Calculated properties

Crystal  Symmetry  System  expt.  Theory  Remark  Result
anhydrous magnesium sulfate (MgSO4)  I-4  uniaxially strained by +0.5% along [001]  unstrained MgSO4 (phase not stated): refractive index 1.56 (293 K)  HSE06+BSE  -  binding energy of the lowest direct exciton 2.022 eV; refractive index at 589 nm with excitons 1.495
scheelite-type yttrium vanadate  I41/a  -  YVO4 (I41/amd): refractive index 1.97 (at 800 nm)  HSE06+BSE  -  binding energy of the lowest direct exciton 1.021 eV; energy of the lowest bright exciton 3.739 eV; refractive index at 589 nm with excitons 2.268
C7H4BrNO  P21  at 2 GPa  -  G0W0+BSE  -  binding energy of the lowest direct exciton 0.939 eV; energy of the lowest bright exciton 3.975 eV; refractive index at 589 nm with excitons 1.922
K2ThF6  P-62m  -  K2ThF6 (phase not stated): refractive index 1.488 (at 589 nm, middle principal value)  HSE06+BSE  doubtful  binding energy of the lowest direct exciton 2.911 eV; energy of the lowest bright exciton 6.275 eV; refractive index at 589 nm with excitons 1.556
NaClF6  R-3m  -  -  HSE06+BSE  -  binding energy of the lowest direct exciton 2.618 eV; energy of the lowest bright exciton 1.880 eV
SrB2C2(100)  P4/mbm  5.4 Å thick film  -  HSE06+BSE  -  binding energy of the lowest direct exciton 1.350 eV; energy of the lowest bright exciton 1.762 eV
C6H16B2Cl4N2  P-1  -  -  HSE06+BSE  -  binding energy of the lowest direct exciton 1.708 eV; energy of the lowest bright exciton 6.196 eV; refractive index at 589 nm with excitons 1.726
Rb2TiBrCl5  I4mm  +2.25% uniaxial strain along [110]  -  HSE06+BSE  -  binding energy of the lowest direct exciton 1.831 eV; energy of the lowest bright exciton 1.656 eV